Computed values

Q: What does r²SCAN+SOC give for electrons in NH4La(SO4)2 (P21/m) (remark: The electrons are so heavy that they may hop rather than move in bands, which the calculation assumes)?
A: The Seebeck coefficient at 300 K and a carrier concentration of 1e+18 cm⁻³ is -834 μV/K, the Seebeck coefficient at 300 K and a carrier concentration of 1e+19 cm⁻³ is -636 μV/K, the Seebeck coefficient at 300 K and a carrier concentration of 1e+20 cm⁻³ is -437 μV/K and the Seebeck coefficient at 300 K and a carrier concentration of 1e+21 cm⁻³ is -236 μV/K.